First-principles data

Cs2Mg2SSe2 [I4/mmm, #139]; HSE06; calculated energy gap: 2.5 eV
Ba3NbAs3O [Pnma]; r2SCAN+rVV10 shifted to the HSE06 gap; refractive index n_a at 589 nm: 3.04; index of refraction for b-polarized light (589 nm): 3.99; refractive index n_c at 589 nm: 3.70
Pd4Pt6Si5 [C2, #5], iridium dopant on a platinum site (Ir_Pt) (site 5 of 6), 1 out of 12; MACE-MPA-0 (machine-learned potential); ΔE_sub: 0.2 eV
I4/mmm Hf3Te2 (001) on a Fm-3m LaH2 (110) substrate; r2SCAN+rVV10; W_sep: 0.890 J/m²; shortest distance across the interface: 3.13 Å; contact potential difference: 2.35 eV